Calculated properties

Within r2SCAN, Ir2MoSi in P4/mmm is found to have a formation energy relative to the convex hull of 75 meV per atom, an atomization energy per atom of 6.60 eV atom⁻¹, a D(EF) of 0.24 per eV per atom, an unrenormalised electronic heat capacity coefficient of 2.24 mJ/(mol K²), a ρ of 15.24 g/cc and a formation energy with SOC of -0.442 eV atom⁻¹.
Ba2NiSb2 in Ibam was studied in r²SCAN+rVV10, where its formation energy relative to the convex hull equals 121 meV per atom, its atomization energy per atom equals 3.86 eV atom⁻¹, its D(EF) equals 0.85 per eV per atom, its unrenormalised electronic heat capacity coefficient equals 10.05 mJ/(mol K²), its ρ equals 5.72 g/cc and its formation energy with SOC equals -0.873 eV atom⁻¹.
MgPdTe in Pnma was studied in r2SCAN, where its formation energy relative to the convex hull equals 97 meV per atom, its atomization energy per atom equals 3.38 eV atom⁻¹, its D(EF) equals 0.02 per eV per atom, its unrenormalised electronic heat capacity coefficient equals 0.15 mJ/(mol K²), its ρ equals 6.69 g/cc and its formation energy with SOC equals -0.677 eV atom⁻¹.
Within r2SCAN, Cu3RuO6 in R-3 is found to have a formation energy relative to the convex hull of 79 meV per atom, an atomization energy per atom of 4.26 eV atom⁻¹, a D(EF) of 0.29 per eV per atom, an unrenormalised electronic heat capacity coefficient of 6.9 mJ/(mol K²) and a ρ of 6.40 g/cc.
Within r2SCAN, SmRhZn in Pnma is found to have a formation energy relative to the convex hull of 0.0 meV per atom, a D(EF) of 0.46 per eV per atom, an unrenormalised electronic heat capacity coefficient of 3.27 mJ/(mol K²) and a ρ of 9.14 g/cc.
Zr4PtC2 in Cmcm was studied in r2SCAN, where its formation energy relative to the convex hull equals 30 meV per atom, its atomization energy per atom equals 7.19 eV atom⁻¹, its D(EF) equals 0.43 per eV per atom, its unrenormalised electronic heat capacity coefficient equals 7.07 mJ/(mol K²), its ρ equals 8.41 g/cc and its formation energy with SOC equals -0.948 eV atom⁻¹.
Li4Ba2InSb3 in P-4m2 was studied in r²SCAN+rVV10, where its formation energy relative to the convex hull equals 71 meV per atom, its atomization energy per atom equals 3.05 eV atom⁻¹, its D(EF) equals 0.32 per eV per atom, its unrenormalised electronic heat capacity coefficient equals 7.5 mJ/(mol K²), its ρ equals 4.92 g/cc and its formation energy with SOC equals -0.856 eV atom⁻¹.
Mg5In6Ga in Immm was studied in r2SCAN, where its formation energy relative to the convex hull equals 27 meV per atom, its atomization energy per atom equals 2.25 eV atom⁻¹, its D(EF) equals 0.36 per eV per atom, its unrenormalised electronic heat capacity coefficient equals 10.2 mJ/(mol K²) and its ρ equals 5.40 g/cc.
Within r2SCAN, Ca3Pd2Pt7 in R-3m is found to have a formation energy relative to the convex hull of 0.0 meV per atom, an atomization energy per atom of 5.34 eV atom⁻¹, a D(EF) of 0.50 per eV per atom, an unrenormalised electronic heat capacity coefficient of 14.2 mJ/(mol K²), a ρ of 12.84 g/cc and a formation energy with SOC of -0.800 eV atom⁻¹.
Mg3Ga9Al2 in Immm was studied in r2SCAN, where its formation energy relative to the convex hull equals 76 meV per atom, its atomization energy per atom equals 2.73 eV atom⁻¹, its D(EF) equals 0.30 per eV per atom, its unrenormalised electronic heat capacity coefficient equals 10.1 mJ/(mol K²) and its ρ equals 4.92 g/cc.
CaCuGe3 in I4mm was studied in r2SCAN, where its formation energy relative to the convex hull equals 94 meV per atom, its atomization energy per atom equals 3.80 eV atom⁻¹, its D(EF) equals 0.22 per eV per atom, its unrenormalised electronic heat capacity coefficient equals 2.60 mJ/(mol K²) and its ρ equals 5.61 g/cc.
Sr4Zn3Sb8 in I-42m was studied in r²SCAN+rVV10, where its formation energy relative to the convex hull equals 43 meV per atom, its atomization energy per atom equals 3.02 eV atom⁻¹, its D(EF) equals 0.56 per eV per atom, its unrenormalised electronic heat capacity coefficient equals 19.7 mJ/(mol K²), its ρ equals 5.86 g/cc and its formation energy with SOC equals -0.678 eV atom⁻¹.
Ag4USe5 in I4/m was studied in r2SCAN, where its formation energy relative to the convex hull equals 23 meV per atom, its atomization energy per atom equals 3.51 eV atom⁻¹, its D(EF) equals 0.32 per eV per atom, its unrenormalised electronic heat capacity coefficient equals 7.4 mJ/(mol K²), its ρ equals 7.91 g/cc and its formation energy with SOC equals -0.560 eV atom⁻¹.
Nb6RuPd in I4/mmm was studied in r2SCAN, where its formation energy relative to the convex hull equals 76 meV per atom, its atomization energy per atom equals 6.27 eV atom⁻¹, its D(EF) equals 0.86 per eV per atom, its unrenormalised electronic heat capacity coefficient equals 16.16 mJ/(mol K²) and its ρ equals 9.30 g/cc.
Y3MnAl3Si2 in P-62m was studied in r2SCAN, where its formation energy relative to the convex hull equals 0.0 meV per atom, its atomization energy per atom equals 4.64 eV atom⁻¹, its D(EF) equals 0.39 per eV per atom, its unrenormalised electronic heat capacity coefficient equals 8.28 mJ/(mol K²) and its ρ equals 4.35 g/cc.
As measured, Hf0.5Zr0.5V2 (alloy, Laves phase, Fd-3m) has a Sommerfeld coefficient of 84.9 mJ/(mol K²). Within r2SCAN, HfZrV4 in F222 is found to have a formation energy relative to the convex hull of 49 meV per atom, an atomization energy per atom of 5.08 eV atom⁻¹, a D(EF) of 1.10 per eV per atom, an unrenormalised electronic heat capacity coefficient of 15.48 mJ/(mol K²), a ρ of 7.70 g/cc and a formation energy with SOC of 0.039 eV atom⁻¹.
Sc4Cu3Ga in R-3m was studied in r2SCAN, where its formation energy relative to the convex hull equals 6 meV per atom, its atomization energy per atom equals 4.21 eV atom⁻¹, its D(EF) equals 0.68 per eV per atom, its unrenormalised electronic heat capacity coefficient equals 12.88 mJ/(mol K²) and its ρ equals 5.25 g/cc.
Within r2SCAN, La5Pb3Sb in P6_3/mcm is found to have a formation energy relative to the convex hull of 76 meV per atom, an atomization energy per atom of 4.33 eV atom⁻¹, a D(EF) of 0.29 per eV per atom, an unrenormalised electronic heat capacity coefficient of 6.12 mJ/(mol K²), a ρ of 7.73 g/cc and a formation energy with SOC of -0.944 eV atom⁻¹.
Within r2SCAN, La2Ir4Ge3Si in P-4m2 is found to have a formation energy relative to the convex hull of 19 meV per atom, an atomization energy per atom of 6.18 eV atom⁻¹, a D(EF) of 0.56 per eV per atom, an unrenormalised electronic heat capacity coefficient of 13.1 mJ/(mol K²), a ρ of 11.63 g/cc and a formation energy with SOC of -0.906 eV atom⁻¹.
La4Ni3Sn in Pmm2 was studied in r2SCAN, where its formation energy relative to the convex hull equals 80 meV per atom, its atomization energy per atom equals 4.50 eV atom⁻¹, its D(EF) equals 0.81 per eV per atom, its unrenormalised electronic heat capacity coefficient equals 15.28 mJ/(mol K²), its ρ equals 7.03 g/cc and its formation energy with SOC equals -0.389 eV atom⁻¹.
Within r2SCAN, AgTi2S4 in Fd-3m is found to have a formation energy relative to the convex hull of 23 meV per atom, an atomization energy per atom of 4.70 eV atom⁻¹, a D(EF) of 0.38 per eV per atom, an unrenormalised electronic heat capacity coefficient of 6.30 mJ/(mol K²) and a ρ of 4.02 g/cc.
Within r2SCAN, BaNi2Si2 in I4/mmm is found to have a formation energy relative to the convex hull of 77 meV per atom, an atomization energy per atom of 4.65 eV atom⁻¹, a D(EF) of 0.47 per eV per atom, an unrenormalised electronic heat capacity coefficient of 5.50 mJ/(mol K²) and a ρ of 5.30 g/cc.
Within r²SCAN+rVV10, LiIn2PaTe4 in P2/m is found to have a formation energy relative to the convex hull of 94 meV per atom, an atomization energy per atom of 3.66 eV atom⁻¹, a D(EF) of 0.15 per eV per atom, an unrenormalised electronic heat capacity coefficient of 2.80 mJ/(mol K²), a ρ of 6.38 g/cc and a formation energy with SOC of -0.691 eV atom⁻¹.
Ba3Ga8Sn3 in C2/m was studied in r2SCAN, where its formation energy relative to the convex hull equals 121 meV per atom, its atomization energy per atom equals 3.15 eV atom⁻¹, its D(EF) equals 0.33 per eV per atom, its unrenormalised electronic heat capacity coefficient equals 11.1 mJ/(mol K²), its ρ equals 6.19 g/cc and its formation energy with SOC equals -0.391 eV atom⁻¹.
G-phase Nb6Fe16Si7 was studied in r2SCAN, where its formation energy relative to the convex hull equals 76 meV per atom, its atomization energy per atom equals 5.34 eV atom⁻¹, its D(EF) equals 0.60 per eV per atom, its unrenormalised electronic heat capacity coefficient equals 40.9 mJ/(mol K²) and its ρ equals 7.43 g/cc.
Pd2AuTe4 in C2/m was studied in r²SCAN+rVV10, where its formation energy relative to the convex hull equals 102 meV per atom, its atomization energy per atom equals 3.44 eV atom⁻¹, its D(EF) equals 0.52 per eV per atom, its unrenormalised electronic heat capacity coefficient equals 8.61 mJ/(mol K²), its ρ equals 8.96 g/cc and its formation energy with SOC equals -0.191 eV atom⁻¹.
In3Ga9Al2 in Immm was studied in r2SCAN, where its formation energy relative to the convex hull equals 81 meV per atom, its atomization energy per atom equals 2.77 eV atom⁻¹, its D(EF) equals 0.33 per eV per atom, its unrenormalised electronic heat capacity coefficient equals 10.8 mJ/(mol K²) and its ρ equals 6.17 g/cc.
Pd7AsP2 in I4/mmm was studied in r2SCAN, where its formation energy relative to the convex hull equals 76 meV per atom, its atomization energy per atom equals 4.24 eV atom⁻¹, its D(EF) equals 0.50 per eV per atom, its unrenormalised electronic heat capacity coefficient equals 11.7 mJ/(mol K²) and its ρ equals 9.61 g/cc.
Y3Sc5S8 in R-3m was studied in r2SCAN, where its formation energy relative to the convex hull equals 28 meV per atom, its atomization energy per atom equals 5.66 eV atom⁻¹, its D(EF) equals 0.53 per eV per atom, its unrenormalised electronic heat capacity coefficient equals 19.8 mJ/(mol K²) and its ρ equals 4.09 g/cc.
Cs2Tl2Te2Se in C2/m was studied in r²SCAN+rVV10, where its formation energy relative to the convex hull equals 43 meV per atom, its atomization energy per atom equals 2.77 eV atom⁻¹, its D(EF) equals 0.08 per eV per atom, its unrenormalised electronic heat capacity coefficient equals 1.26 mJ/(mol K²), its ρ equals 5.63 g/cc and its formation energy with SOC equals -0.764 eV atom⁻¹.
Within r2SCAN, Tl-1212 TlSr2CaCu2O7 is found to have a formation energy relative to the convex hull of 8 meV per atom, an atomization energy per atom of 4.61 eV atom⁻¹, a D(EF) of 0.15 per eV per atom, an unrenormalised electronic heat capacity coefficient of 4.5 mJ/(mol K²), a ρ of 6.46 g/cc and a formation energy with SOC of -1.874 eV atom⁻¹.
Within r2SCAN, Sc3Rh4As4 in Immm is found to have a formation energy relative to the convex hull of 47 meV per atom, an atomization energy per atom of 5.18 eV atom⁻¹, a D(EF) of 0.39 per eV per atom, an unrenormalised electronic heat capacity coefficient of 10.1 mJ/(mol K²) and a ρ of 7.77 g/cc.